Calculated properties

Bi3Cu2Sb3O14 (No. 166)
functional: r2SCAN
formation energy relative to the convex hull: 55 meV atom⁻¹
E_coh: 4.15 eV/atom
DOS at E_F: 0.09 per eV per atom
unrenormalised electronic heat capacity coefficient: 4.8 mJ/(mol K²)
mass density: 7.99 g/cm^3
ΔH_f (incl. SOC): -1.248 eV/atom

TmCuS2 (Pnma)
functional: r2SCAN
heat capacity at 50 K and constant volume: 32.0 J/(mol K)
heat capacity at 100 K and constant volume: 60.4 J/(mol K)
heat capacity at 200 K and constant volume: 85.2 J/(mol K)
heat capacity at 298 K and constant volume: 92.4 J/(mol K)
heat capacity at 600 K and constant volume: 98.0 J/(mol K)
heat capacity at 1000 K and constant volume: 99.2 J/(mol K)

FePd8Au2 (No. 12)
functional: r2SCAN
formation energy relative to the convex hull: 6 meV atom⁻¹
E_coh: 4.14 eV/atom
DOS at E_F: 0.72 per eV per atom
unrenormalised electronic heat capacity coefficient: 18.6 mJ/(mol K²)
mass density: 12.92 g/cm^3
ΔH_f (incl. SOC): -0.115 eV/atom

Mg2Rh5ZnSi2 (No. 127)
functional: r2SCAN
formation energy relative to the convex hull: 24 meV atom⁻¹
E_coh: 4.88 eV/atom
DOS at E_F: 0.27 per eV per atom
unrenormalised electronic heat capacity coefficient: 6.4 mJ/(mol K²)
mass density: 7.86 g/cm^3

Sc4GeAsS2 (No. 10)
functional: r2SCAN
formation energy relative to the convex hull: 10 meV atom⁻¹
E_coh: 5.31 eV/atom
DOS at E_F: 0.23 per eV per atom
unrenormalised electronic heat capacity coefficient: 4.40 mJ/(mol K²)
mass density: 4.20 g/cm^3

Eu4AsSe3 (I4/mmm)
functional: r2SCAN+rVV10
formation energy relative to the convex hull: 0.0 meV atom⁻¹
E_coh: 4.74 eV/atom
DOS at E_F: 1.16 per eV per atom
unrenormalised electronic heat capacity coefficient: 21.92 mJ/(mol K²)
mass density: 6.85 g/cm^3

Co7Ni9 (No. 221)
functional: r2SCAN
formation energy relative to the convex hull: 141 meV atom⁻¹
E_coh: 4.57 eV/atom
DOS at E_F: 1.02 per eV per atom
unrenormalised electronic heat capacity coefficient: 38.4 mJ/(mol K²)
mass density: 8.92 g/cm^3

ReFe2In (Fm-3m), on the lattice of MnFe2In
functional: PBEsol+DMFT
electronic specific heat coefficient: 64.04 mJ/(mol K²)

B2 ScZn (No. 221)
functional: r2SCAN
formation energy relative to the convex hull: 0.0 meV atom⁻¹
E_coh: 3.16 eV/atom
DOS at E_F: 0.75 per eV per atom
unrenormalised electronic heat capacity coefficient: 3.52 mJ/(mol K²)
mass density: 4.96 g/cm^3

ScW (P4/nmm)
functional: r2SCAN
formation energy relative to the convex hull: 141 meV atom⁻¹
E_coh: 5.86 eV/atom
DOS at E_F: 0.72 per eV per atom
unrenormalised electronic heat capacity coefficient: 3.38 mJ/(mol K²)
mass density: 9.60 g/cm^3
ΔH_f (incl. SOC): 0.155 eV/atom

TiCoRuAl (F-43m)
functional: r2SCAN
vib. entropy (50 K): 2.4 J/(mol K)
vib. entropy (100 K): 17.2 J/(mol K)
vib. entropy (200 K): 58.0 J/(mol K)
vib. entropy (298 K): 90.8 J/(mol K)
vib. entropy (600 K): 155.6 J/(mol K)
vib. entropy (1000 K): 205.6 J/(mol K)

amorphous C63Si37 (mass density 2.143 g cm⁻³)
functional: r2SCAN+rVV10
remark: a learned potential made the glass
lattice vibrational entropy at 300 K: 1.35 k_B per atom
E_ZPE: 112 meV atom⁻¹

WC-type molybdenum mononitride (MoN) (No. 187)
functional: PBEsol
lowest zone-centre optic mode frequency (negative when imaginary): 506.4 cm-1
direction-averaged CLTE at 300 K: 6.758 ppm/°C
in-plane (⊥ c) coefficient of linear thermal expansion at 300 K: 5.736 ppm/°C
linear thermal expansion coefficient parallel to the c axis at 300 K: 8.802 ppm/°C
mean Gruneisen parameter ⟨γ⟩ (300 K): 2.248
isobaric heat capacity at 300 K: 41.08 J/(mol K)

CuAu-ordered copper indium sulfide (CuInS2) (No. 115)
functional: PET-OMAD-S (machine-learned potential)
lowest zone-centre optic mode frequency (negative when imaginary): 59.94 cm-1
direction-averaged CLTE at 300 K: 6.653 ppm/°C
mean Gruneisen parameter ⟨γ⟩ (300 K): 0.793
isobaric heat capacity at 300 K: 92.12 J/(mol K)
S_298.15: 136.04 J/(mol K)

BaCaMgAs2 (No. 36)
functional: r2SCAN+rVV10
heat capacity at 50 K and constant volume: 42.5 J/(mol K)
heat capacity at 100 K and constant volume: 84.0 J/(mol K)
heat capacity at 200 K and constant volume: 111.0 J/(mol K)
heat capacity at 298 K and constant volume: 118.0 J/(mol K)
heat capacity at 600 K and constant volume: 123.0 J/(mol K)
heat capacity at 1000 K and constant volume: 124.0 J/(mol K)

amorphous Zn40Sn31Al19Ga10 oxide
functional: r2SCAN+rVV10
remark: a learned potential made the glass
lattice vibrational entropy at 300 K: 2.36 k_B per atom
E_ZPE: 69.6 meV atom⁻¹

VAs4 (No. 15)
functional: PBEsol+DMFT
electronic specific heat coefficient: 11.375 mJ/(mol K²)

Ca5Ga3 (No. 140)
functional: r2SCAN
electronic part of the specific heat: 4.0 J/(mol K)

CsCl-type MgPd (Pm-3m)
functional: r2SCAN, harmonic, at constant volume
constant-volume heat capacity at 298 K (r2SCAN, harmonic approximation): 46.2 J/(mol K)

Y7Rh2Pd2 (No. 44)
functional: r2SCAN
formation energy relative to the convex hull: 49 meV atom⁻¹
E_coh: 5.02 eV/atom
DOS at E_F: 0.79 per eV per atom
unrenormalised electronic heat capacity coefficient: 20.5 mJ/(mol K²)
mass density: 6.28 g/cm^3

Ni13Ga9
functional: r2SCAN
excess volume relative to the pure elements: -15.0 %
formation enthalpy ΔH_f: -799 kJ/mol
energy relative to competing phases: -13.9 kJ/mol
modulus of elasticity in tension: 194 GPa
inverse volume compressibility: 175 GPa
modulus of rigidity (G): 74 GPa

RuP3 (No. 2)
functional: r2SCAN
vib. entropy (50 K): 1.6 J/(mol K)
vib. entropy (100 K): 12.0 J/(mol K)
vib. entropy (200 K): 44.0 J/(mol K)
vib. entropy (298 K): 73.2 J/(mol K)
vib. entropy (600 K): 135.2 J/(mol K)
vib. entropy (1000 K): 184.4 J/(mol K)

HfPd2Ga2 (No. 59)
functional: r2SCAN
formation energy relative to the convex hull: 103 meV atom⁻¹
E_coh: 4.66 eV/atom
DOS at E_F: 0.42 per eV per atom
unrenormalised electronic heat capacity coefficient: 4.95 mJ/(mol K²)
mass density: 10.85 g/cm^3
ΔH_f (incl. SOC): -0.607 eV/atom

hexagonal tantalum disilicide (TaSi2)
functional: r2SCAN, quasi-harmonic to first order, at constant pressure, with the electrons' part, if any
r2SCAN-calculated heat capacity Cp at 300 K: 66.6 J/(mol K)
expt.: heat capacity 15.624 cal/(mol K) (298 K)